First-principles data

Xe (space group Im-3m) by PET-OMat-S+D3(BJ) (machine-learned potential) → cell volume (2 atoms) 127.5 Å³, volume per atom 63.74 Å³
MoSeTe (space group P63mc) by PBE+D3(BJ) → unit cell volume (6 atoms) 130.8 Å³
CdYAsSe (space group R3m) by PET-OMat-S (machine-learned potential) → volume of the unit cell (hexagonal axes, Z = 3) 387.9 Å³
Ba3Sc2P4 (space group R-3m) by r²SCAN → conventional cell volume (hexagonal axes, Z = 3) 908.5 Å³
Sc3Ag2Zn3 (space group P-62m) by HSE06 → cell volume 155.4 Å³, number of formula units Z 1, volume per atom 19.43 Å³
CsCl-type YRh by r2SCAN0 → conventional cell volume (2 atoms) 39.80 Å³, volume per atom 19.90 Å³
CaAl2Si2 (space group P-3m1) by SevenNet-l3i5 (machine-learned potential) → cell volume (Z = 1) 106.1 Å³, volume per atom 21.22 Å³
Ta2Ti3CN4 (space group P-6m2) by PBEsol → unit cell volume (10 atoms) 101.5 Å³, volume per atom 10.15 Å³
ZrCoNiSi2 (space group I-4m2) by PBE → unit-cell volume (10 atoms) 137.6 Å³
Dy2Ni2In (space group P4/mbm) by PBE → volume of the conventional unit cell (Z = 2) 199.0 Å³
MgAgVO4 (space group I-4) by r²SCAN → unit cell volume (Z = 2) 214.3 Å³
In2Al4P3Sb3 (space group P3m1) by PET-OMAD-S (machine-learned potential) → cell volume 313.5 Å³, number of formula units Z 1, volume per atom 26.12 Å³